First-principles data

Mg1 Se4 Ta2 [Pnnm, No. 58] / r2SCAN meta-GGA / volume of the unit cell 286.9 Å³ / number of formula units Z 2
Au5 Sn1 [P-62m, No. 189] / r2SCAN meta-GGA / cell volume V 110.5 Å³ / number of atoms in the cell 6
Nd1 Sb1 [Fm-3m, No. 225] / r²SCAN+rVV10 / cell volume (8 atoms) 258.4 Å³ / volume per atom 32.30 Å³
Si2C [I-4m2] / SG4 / unit cell volume (12 atoms) 152.4 Å³
Ge1 Mn1 O6 Te1 [P6322, No. 182] / r²SCAN+U+rVV10 / cell volume V 207.2 Å³ / number of formula units Z 2
Br3 In1 [C2/m, No. 12] / rev-vdW-DF2 / unit cell volume (Z = 4) 501.6 Å³
Cl3 I1 Nb1 [Imm2, No. 44] / r²SCAN+rVV10 / conventional cell volume (Z = 4) 567.4 Å³ / volume per atom 28.37 Å³
Ag6 Au2 Fe1 [P-1, No. 2] / DFT (PBEsol) / cell volume V 146.2 Å³ / number of formula units Z 1 / volume per atom 16.24 Å³
TaNbMoP3 [R3] / PET-MAD-S 1.6 (machine-learned potential) / unit cell volume (hexagonal axes) 276.0 Å³ / number of atoms in the cell 18 / volume per atom 15.33 Å³
Mg1 O4 Zn3 [P-4m2, No. 115] / HSE06 hybrid DFT / unit-cell volume (8 atoms) 95.22 Å³
Ag3Au3TaNbS8 [C222] / r2SCAN meta-GGA / unit cell volume (Z = 2) 860.5 Å³
La3 N9 Ti2 Zr4 [C2/m, No. 12] / DFT (PBEsol) / cell volume V (36 atoms) 459.0 Å³
WCrO6 [Pm] / r²SCAN+rVV10 / unit cell volume (Z = 1) 114.5 Å³
Ba3 Se9 Ta2 [P21/c, No. 14] / vdW-DF2 / cell volume V (Z = 4) 1797 Å³
Co1 F10 Ni3 Rb2 [P-1, No. 2] / PBE+U / unit-cell volume (Z = 1) 246.2 Å³
Co1 Mo1 P2 [P63/mmc, No. 194] / DFT (PBEsol) / volume of the conventional unit cell 102.5 Å³ / number of formula units Z 2 / volume per atom 12.81 Å³